Cd1 F6 Hf1 (space group P4/mmm) by r²SCAN → unit-cell volume (8 atoms) 155.9 Å³, volume per atom 19.49 Å³
Mn3Ga2O8 (space group C2/m) by r²SCAN → unit cell volume (26 atoms) 280.8 Å³, volume per atom 10.80 Å³
Ca2 Ge1 O4 (space group Fddd) by LDA → volume of the unit cell (56 atoms) 749.0 Å³
ordered InAs0.5P0.5 (space group P-4m2) by r²SCAN → volume of the unit cell 108.4 Å³, number of atoms in the cell 4, volume per atom 27.09 Å³
In2AsSb (space group Pmc21) by r²SCAN → unit cell volume 254.3 Å³, number of formula units Z 2
B1 Pd1 (space group P-3m1) by MS0 → unit-cell volume 43.37 Å³, number of formula units Z 2
As1 Bi1 O4 (space group I41/a) by SevenNet-l3i5 (machine-learned potential) → conventional cell volume 314.6 Å³, number of atoms in the cell 24
Co2 O3 (space group C2/m) by r2SCAN+U → volume of the unit cell 197.6 Å³, number of atoms in the cell 20
Mo3 W5 (space group Pm) by GGA-PBEsol → unit cell volume 126.5 Å³, number of formula units Z 1
CaNbNO2 (space group I4cm) by vdW-DF3-opt1 → unit cell volume (Z = 4) 244.4 Å³, volume per atom 12.22 Å³
Pt3 Sc2 Zn3 Zr1 (space group Amm2) by PET-OMAD-S (machine-learned potential) → conventional cell volume 303.6 Å³, number of atoms in the cell 18
ordered InI0.5Br0.5 (space group Amm2) by r2SCAN+rVV10 → conventional cell volume 269.5 Å³, number of atoms in the cell 8
Y5ScN6 (space group C2/m) by r²SCAN → unit cell volume (Z = 2) 339.1 Å³
B2 RuAl (space group Pm-3m) by r²SCAN → unit cell volume (2 atoms) 26.59 Å³, volume per atom 13.30 Å³
C8H10O2 (space group P21/c) by r2SCAN+rVV10 → unit-cell volume 652.8 Å³, number of atoms in the cell 80, volume per atom 8.160 Å³
Ag5 Sn1 Zn2 (space group Immm) by r²SCAN → unit cell volume (Z = 2) 283.2 Å³, volume per atom 17.70 Å³
C4 Hf2 Nb1 Sc1 (space group P2/m) by r²SCAN → unit cell volume (Z = 1) 96.88 Å³
MnP-type NiSi (space group Pnma) by GGA-PBEsol → unit cell volume (Z = 4) 94.53 Å³
Nb1 Te4 Zr1 (space group C2/m) by r2SCAN+D4 → volume of the unit cell 350.2 Å³, number of atoms in the cell 12
K2 Sb1 Sc1 Te4 (space group P2/m) by SevenNet-0+D3(BJ) (machine-learned potential) → volume of the conventional unit cell 264.4 Å³, number of formula units Z 1
Ni1 Pd1 (space group Fd-3m) by r²SCAN → unit cell volume 416.6 Å³, number of atoms in the cell 32
O1 Pt1 Te1 (space group P3m1) by GGA-PBE → cell volume V (Z = 1) 51.89 Å³, volume per atom 17.30 Å³
S2 Se4 Sn2 Zr1 (space group P-3m1) by r2SCAN+rVV10 → unit cell volume (Z = 1) 227.1 Å³, volume per atom 25.23 Å³
Bi2 Ga3 La3 O12 (space group Ia-3d) by r²SCAN → unit cell volume (160 atoms) 2341 Å³
Al4 Cd1 P4 Se1 (space group R3m) by PET-OMat-S (machine-learned potential) → unit cell volume (hexagonal axes) 667.6 Å³, number of formula units Z 3
MgCu7S5Se3 (space group P3m1) by PET-MAD-S 1.6 (machine-learned potential) → cell volume (Z = 1) 301.8 Å³
Nb2 O5 Ta1 (space group P1) by r²SCAN → conventional cell volume (Z = 10) 1034 Å³, volume per atom 12.92 Å³
Ge1 O4 Ti1 (space group Cmmm) by BLYP → unit cell volume 128.0 Å³, number of formula units Z 2, volume per atom 10.67 Å³
Na4 O8 S1 Se1 (space group F222) by MACE-MPA-0 (machine-learned potential) → volume of the conventional unit cell (56 atoms) 786.2 Å³
CsY2Zr3N6 (space group P-3m1) by r2SCAN+rVV10 → conventional cell volume 174.4 Å³, number of atoms in the cell 12
Ag1 O3 Ta1 (space group R-3c) by HSE → cell volume V (hexagonal axes, 30 atoms) 364.8 Å³
SrZnO2 (space group P3121) by MACE-MPA-0+D3(BJ) (machine-learned potential) → cell volume 185.3 Å³, number of atoms in the cell 12